DFT results

Formula & Space group & Theory & Result \\
\hline
CoSO4 & Cmcm & r2SCAN+U & Bader partial charge averaged over Co sites 1.52 e; Bader partial charge averaged over S sites 4.10 e; Bader partial charge averaged over O sites -1.40 e \\
InCu$_4$Sc$_5$ & P4/mmm & DFT (r2SCAN) & Bader partial charge averaged over Sc sites 1.47 e; Bader partial charge averaged over Cu sites -1.53 e; Bader partial charge averaged over In sites -1.25 e \\
InAu$_5$Ag$_5$ & P$\bar{1}$ & DFT (r2SCAN) & Bader partial charge averaged over Ag sites 0.11 e; Bader partial charge averaged over Au sites -0.25 e; Bader partial charge averaged over In sites 0.66 e \\
BiAtBr4 & C2/c & r2SCAN+rVV10 & Bader partial charge averaged over Bi sites 1.51 e; Bader partial charge averaged over At sites 0.32 e; Bader partial charge averaged over Br sites -0.46 e \\
OsKBr$_6$ & R$\bar{3}$m & r2SCAN+rVV10 & Bader partial charge averaged over K sites 0.88 e; Bader partial charge averaged over Os sites 1.28 e; Bader partial charge averaged over Br sites -0.36 e \\
K2Zr(IO3)6 & R-3 & DFT (r2SCAN) & Bader partial charge averaged over K sites 0.90 e; Bader partial charge averaged over Zr sites 2.75 e; Bader partial charge averaged over I sites 2.71 e; Bader partial charge averaged over O sites -1.16 e \\
CrSrCsO$_4$ & P2$_1$/m & r2SCAN+U & Bader partial charge averaged over Cs sites 0.88 e; Bader partial charge averaged over Sr sites 1.64 e; Bader partial charge averaged over Cr sites 2.04 e; Bader partial charge averaged over O sites -1.14 e \\
cubic double perovskite BiNaRb$_2$F$_6$ & - & DFT (r2SCAN) & Bader partial charge averaged over Rb sites 0.91 e; Bader partial charge averaged over Na sites 0.90 e; Bader partial charge averaged over Bi sites 2.19 e; Bader partial charge averaged over F sites -0.82 e \\
Mg4TiTa3N8 & R-3m & DFT (r2SCAN) & Bader partial charge averaged over Mg sites 1.73 e; Bader partial charge averaged over Ti sites 1.92 e; Bader partial charge averaged over Ta sites 2.33 e; Bader partial charge averaged over N sites -1.98 e \\
K2LiIF6 & P-1 & DFT (r2SCAN) & Bader partial charge averaged over K sites 0.89 e; Bader partial charge averaged over Li sites 0.92 e; Bader partial charge averaged over I sites 1.89 e; Bader partial charge averaged over F sites -0.77 e \\
InPt$_2$Ca & P6$_3$/mmc & DFT (r2SCAN) & Bader partial charge averaged over Ca sites 1.41 e; Bader partial charge averaged over Pt sites -1.05 e; Bader partial charge averaged over In sites 0.69 e \\
ZnCa & Pnma & DFT (r2SCAN) & Bader partial charge averaged over Ca sites 1.31 e; Bader partial charge averaged over Zn sites -1.31 e \\
Pd$_2$Ni$_2$Ti$_2$HfAs$_4$ & Pm & DFT (r2SCAN) & Bader partial charge averaged over Hf sites 1.78 e; Bader partial charge averaged over Ti sites 1.44 e; Bader partial charge averaged over Ni sites -0.14 e; Bader partial charge averaged over Pd sites -0.46 e; Bader partial charge averaged over As sites -0.87 e \\
Pd2PtTe4 & C2/m & DFT (r2SCAN) & Bader partial charge averaged over Pd sites -0.11 e; Bader partial charge averaged over Pt sites -0.41 e; Bader partial charge averaged over Te sites 0.16 e \\
Ti$_3$AtCl$_7$ & Cm & r2SCAN+U+rVV10 & Bader partial charge averaged over Ti sites 1.75 e; Bader partial charge averaged over At sites -0.42 e; Bader partial charge averaged over Cl sites -0.69 e \\
IrThK$_2$O$_6$ & Fm$\bar{3}$m & DFT (r2SCAN) & Bader partial charge averaged over K sites 0.85 e; Bader partial charge averaged over Th sites 2.73 e; Bader partial charge averaged over Ir sites 2.36 e; Bader partial charge averaged over O sites -1.13 e \\
Au$_3$Ag$_4$Pd$_2$ & C2/m & DFT (r2SCAN) & Bader partial charge averaged over Pd sites -0.07 e; Bader partial charge averaged over Ag sites 0.20 e; Bader partial charge averaged over Au sites -0.22 e \\
Ga$_3$Er & Pm$\bar{3}$m & DFT (r2SCAN) & Bader partial charge averaged over Er sites 1.38 e; Bader partial charge averaged over Ga sites -0.46 e \\
NpNa$_2$F$_6$ & P321 & r2SCAN+U & Bader partial charge averaged over Na sites 0.91 e; Bader partial charge averaged over Np sites 2.86 e; Bader partial charge averaged over F sites -0.78 e \\
Mo$_3$Rb$_2$As$_3$ & P$\bar{6}$m2 & r2SCAN+rVV10 & Bader partial charge averaged over Rb sites 0.75 e; Bader partial charge averaged over Mo sites 0.53 e; Bader partial charge averaged over As sites -1.03 e \\
SnNbSb & Fmmm & DFT (r2SCAN) & Bader partial charge averaged over Nb sites 0.70 e; Bader partial charge averaged over Sn sites -0.24 e; Bader partial charge averaged over Sb sites -0.46 e \\
La$_6$GeSe$_5$ & C2/m & r2SCAN+rVV10 & Bader partial charge averaged over La sites 1.56 e; Bader partial charge averaged over Ge sites -1.96 e; Bader partial charge averaged over Se sites -1.48 e \\
IrNiTa$_4$ & I422 & DFT (r2SCAN) & Bader partial charge averaged over Ta sites 0.78 e; Bader partial charge averaged over Ni sites -1.05 e; Bader partial charge averaged over Ir sites -2.06 e \\
GaAlP$_2$O$_8$ & C2 & DFT (r2SCAN) & Bader partial charge averaged over Ga sites 2.07 e; Bader partial charge averaged over Al sites 2.60 e; Bader partial charge averaged over P sites 3.93 e; Bader partial charge averaged over O sites -1.57 e \\
Pb$_{24}$K$_5$ & I$\bar{4}$3m & DFT (r2SCAN) & Bader partial charge averaged over K sites 0.74 e; Bader partial charge averaged over Pb sites -0.15 e \\
Pd$_6$CrTe$_2$ & I4mm & DFT (r2SCAN) & Bader partial charge averaged over Cr sites 1.01 e; Bader partial charge averaged over Pd sites -0.24 e; Bader partial charge averaged over Te sites 0.22 e \\
Ba$_2$PF & P3m1 & r2SCAN+rVV10 & Bader partial charge averaged over Ba sites 1.37 e; Bader partial charge averaged over P sites -1.84 e; Bader partial charge averaged over F sites -0.90 e \\
NiSc$_2$Si$_2$ & C2/m & DFT (r2SCAN) & Bader partial charge averaged over Sc sites 1.52 e; Bader partial charge averaged over Ni sites -0.87 e; Bader partial charge averaged over Si sites -1.08 e \\
PdCuSe$_4$ & P2/c & DFT (r2SCAN) & Bader partial charge averaged over Cu sites 0.50 e; Bader partial charge averaged over Pd sites 0.22 e; Bader partial charge averaged over Se sites -0.18 e \\
RbRuH2Cl8 & P-1 & r2SCAN+rVV10 & Bader partial charge averaged over Rb sites 0.89 e; Bader partial charge averaged over Ru sites 1.58 e; Bader partial charge averaged over H sites 0.38 e; Bader partial charge averaged over Cl sites -0.40 e \\
Ra(OH)At·4H$_2$O & P$\bar{1}$ & r2SCAN+rVV10 & Bader partial charge averaged over Ra sites 1.71 e; Bader partial charge averaged over O sites -1.28 e; Bader partial charge averaged over H sites 0.60 e; Bader partial charge averaged over At sites -0.69 e \\
CuPd$_6$Mn$_2$ & Fmmm & DFT (r2SCAN) & Bader partial charge averaged over Mn sites 0.90 e; Bader partial charge averaged over Pd sites -0.32 e; Bader partial charge averaged over Cu sites 0.14 e \\